Simulation summary

Formula & Space group & Method & ρλ along the worst axis [×10⁻¹⁶ Ω m²] \\
\hline
GaLa$_2$Mg & Cmcm & r2SCAN & 44.3 \\
In$_2$SrY & P4/mmm & r2SCAN & 17.6 \\